Calculated properties

| Crystal | Symmetry | System | Method | Result |
|---|---|---|---|---|
| Cs$_{2}$O(0001) on Ge$_{2}$Sb$_{2}$Te$_{5}$(0001) | - | - | r²SCAN+rVV10 | ideal work of separation 0.44 J/m²; minimum interfacial distance 4.07 Å; interface dipole barrier -2.52 eV |
| Na$_{2}$Tl$_{2}$MnO$_{6}$ | C2/m | - | r²SCAN + spin-orbit coupling | magnetic anisotropy energy density 0.11 MJ/m³; magnetic anisotropy energy (MAE) 0.098 meV per magnetic atom |
| Th$_{3}$PaC$_{4}$ | Fmm2 | - | r2SCAN | magnetic moment 0.00 μB/atom |
| SnIn$_{2}$Se$_{4}$ | R$\bar{3}$m | - | SCAN+rVV10 | E$_{f}$ -0.52 eV atom⁻¹ |
| Ba$_{2}$CuSnS$_{5}$ | Cmc2$_{1}$ | - | HSE06 | largest absolute integrated magnetization in any Cu atomic sphere 0.36 μ_B; largest absolute integrated magnetization in any S atomic sphere 0.22 μ_B |
| Mg₄IrBi | C2/c | - | r2SCAN | perceptual lightness L* 73; colour parameter a* 2; CIELAB b* -2; C* value in CIELAB color space 3 |
| neptunium tetrabromide | P2/c | - | r²SCAN+rVV10 | valence-band effective DOS at 300 K 1.1e+20 per cm³; E(VB) − E(VB−1) in the spin channel of the valence-band maximum 0.00 eV; depth of the opposite-spin valence-band top below the VBM 0.45 eV |
| Nd$_{3}$PS$_{3}$ | R3c | non-spin-polarized | r2SCAN | average volume per atom 23.0 Å3/atom |
| ScBiO4 | Cmmm | +1% biaxial strain in the (010) plane | SCAN | median energy of optical excitations 6.213 eV; strain energy 3.290 meV/atom; average of the two in-plane principal stresses (tension taken as positive) 4.503 GPa |
| LuBiTe3 | R3m | temperature: 300 | Boltzmann equation in the hybrid HSE06+D3 | average lattice thermal conductivity at 300 K from the Boltzmann transport equation (HSE06) 2.77 W m⁻¹ K⁻¹; κ$_{L}$ along the lowest-κ direction at 300 K (HSE06, BTE) 1.77 W m⁻¹ K⁻¹; HSE06 Boltzmann-transport lattice thermal conductivity anisotropy (highest/lowest direction) at 300 K 1.85; phonon ⟨Γ/ω⟩ at 300 K (HSE06, BTE) 1.16 %; off-diagonal share of the lattice thermal conductivity at 300 K in an HSE06 BTE calculation 2.32 % |
| LaAgIn6 | Cmmm | - | r2SCAN | Re ε$_{r}$ at 633 nm wavelength -24; imaginary part of the dielectric constant at a wavelength of 633 nm 22 |
| Rb2KTlF6 | C2/m | - | r2SCAN | E above hull 0.0 meV/atom; cohesive energy per atom 3.63 eV atom⁻¹; volumetric mass density 4.49 g/cm3; formation energy per atom including spin-orbit coupling -2.646 eV atom⁻¹ |